According to r2SCAN+U+rVV10, K2Ni(CO3)2·4H2O [P21/c] has an isochoric heat capacity (50 K) of 60 J/(mol K), an isochoric heat capacity (100 K) of 145 J/(mol K), an isochoric heat capacity (200 K) of 237 J/(mol K), an isochoric heat capacity (298 K) of 297 J/(mol K), an isochoric heat capacity (600 K) of 409 J/(mol K) and an isochoric heat capacity (1000 K) of 476 J/(mol K).
At the r2SCAN meta-GGA level, Ag2Au3Ba [#63] shows an energy above hull of 39 meV/atom, a cohesive energy of 3.41 eV/atom, a states at Fermi level of 0.34 per eV per atom, an unenhanced Sommerfeld coefficient of 4.74 mJ/(mol K²), a density of 11.01 g/cm³ and a formation energy with spin-orbit coupling of -0.393 eV/atom.